Simulation summary

Calculations on TaNb4V (P-3m1, no. 164) with DFT (r2SCAN) yield a nearest neighbours (Nb–Nb) of 2.80 Å and a nearest neighbours (Ta–V) of 2.84 Å. With r²SCAN+rVV10, we obtain for Rb6PbCl8 (R-3) a nearest neighbours (Pb–Cl) of 2.89 Å and a nearest neighbours (Rb–Cl) of 3.26 Å. Calculations on Ca8AsP5 (I-4, no. 82) with DFT (r2SCAN) yield a nearest neighbours (Ca–P) of 2.88 Å and a nearest neighbours (Ca–As) of 2.94 Å. Calculations on VZn (P4/mmm, no. 123) with DFT (r2SCAN) yield a nearest neighbours (V–V) of 2.60 Å and a nearest neighbours (Zn–Zn) of 2.60 Å. Calculations on YV2Fe5Co5 (Imm2, no. 44) with DFT (r2SCAN) yield a nearest neighbours (Co–Co) of 2.33 Å, a nearest neighbours (Fe–Fe) of 2.34 Å, a nearest neighbours (V–V) of 2.37 Å, a nearest neighbours (Fe–Co) of 2.40 Å and a nearest neighbours (Y–Co) of 2.99 Å. With DFT (r2SCAN), we obtain for Cs4RbAg3F12 (I4/mmm, no. 139) a nearest neighbours (Ag–F) of 1.99 Å, a nearest neighbours (Rb–F) of 2.54 Å and a nearest neighbours (Cs–F) of 3.23 Å. Calculations on Mg5Ag6In (Immm, no. 71) with DFT (r2SCAN) yield a nearest neighbours (Mg–Ag) of 2.83 Å and a nearest neighbours (Ag–In) of 2.92 Å. With DFT (r2SCAN), we obtain for MoCo2Ru (P4/mmm, no. 123) a nearest neighbours (Co–Ru) of 2.60 Å and a nearest neighbours (Mo–Co) of 2.60 Å. Calculations on Sr2PdPt3 (R-3m, no. 166) with DFT (r2SCAN) yield a nearest neighbours (Pt–Pt) of 2.76 Å, a nearest neighbours (Pd–Pt) of 2.78 Å and a nearest neighbours (Sr–Pd) of 3.24 Å. With DFT (r2SCAN), we obtain for Ag3(AsO4)2 (P1, no. 1) a nearest neighbours (As–O) of 1.65 Å and a nearest neighbours (Ag–O) of 2.10 Å. With r²SCAN+rVV10, we obtain for LaBi2 (Cmmm) a nearest neighbours (Bi–Bi) of 3.29 Å and a nearest neighbours (La–Bi) of 3.40 Å. With DFT (r2SCAN), we obtain for ZrNi4In (F-43m, no. 216) a nearest neighbours (Ni–Ni) of 2.42 Å, a nearest neighbours (Ni–In) of 2.84 Å and a nearest neighbours (Zr–Ni) of 2.85 Å. With DFT (r2SCAN), we obtain for MnFe2Rh (I-4m2, no. 119) a nearest neighbours (Fe–Fe) of 2.62 Å, a nearest neighbours (Mn–Fe) of 2.62 Å and a nearest neighbours (Mn–Rh) of 2.62 Å. With DFT (r2SCAN), we obtain for SrPt5Ga3 (Cmcm, no. 63) a nearest neighbours (Pt–Ga) of 2.39 Å and a nearest neighbours (Sr–Ga) of 3.38 Å. With DFT (r2SCAN), we obtain for Y2AuAl2 (C2/m, no. 12) a nearest neighbours (Au–Al) of 2.59 Å, a nearest neighbours (Y–Au) of 3.07 Å and a nearest neighbours (Y–Al) of 3.11 Å. With DFT (r2SCAN), we obtain for MnCoPt6 (P4/mmm, no. 123) a nearest neighbours (Co–Pt) of 2.73 Å, a nearest neighbours (Pt–Pt) of 2.73 Å and a nearest neighbours (Mn–Pt) of 2.75 Å. Calculations on Y7FeCl12 (R-3, no. 148) with r²SCAN+rVV10 yield a nearest neighbours (Y–Fe) of 2.55 Å and a nearest neighbours (Y–Cl) of 2.66 Å. With r²SCAN+rVV10, we obtain for FrYbTe2 (R-3m, no. 166) a nearest neighbours (Yb–Te) of 3.08 Å and a nearest neighbours (Fr–Te) of 3.85 Å. With DFT (r2SCAN), we obtain for LiCuAl2S4 (I-4, no. 82) a nearest neighbours (Al–S) of 2.26 Å, a nearest neighbours (Cu–S) of 2.33 Å and a nearest neighbours (Li–S) of 2.39 Å. Calculations on VFe14Ga (Cmmm) with DFT (r2SCAN) yield a nearest neighbours (Fe–Fe) of 2.45 Å, a nearest neighbours (Fe–Ga) of 2.49 Å and a nearest neighbours (V–Fe) of 2.49 Å. With DFT (r2SCAN), we obtain for HfZr2Pd2 (P4/mbm, no. 127) a nearest neighbours (Zr–Pd) of 2.74 Å and a nearest neighbours (Hf–Pd) of 3.01 Å. With DFT (r2SCAN), we obtain for Y4IrAl12 (Im-3m, no. 229) a nearest neighbours (Ir–Al) of 2.48 Å, a nearest neighbours (Al–Al) of 2.82 Å and a nearest neighbours (Y–Al) of 3.04 Å. Calculations on C10H11N3O (Cc, no. 9) with r²SCAN+rVV10 yield a nearest neighbours (H–N) of 1.04 Å, a nearest neighbours (C–H) of 1.08 Å, a nearest neighbours (C–O) of 1.23 Å, a nearest neighbours (C–N) of 1.29 Å and a nearest neighbours (C–C) of 1.35 Å. Calculations on barium hydroxide (Ba(OH)2) (P21/c, no. 14) with DFT (r2SCAN) yield a nearest neighbours (O–H) of 0.97 Å and a nearest neighbours (Ba–O) of 2.64 Å.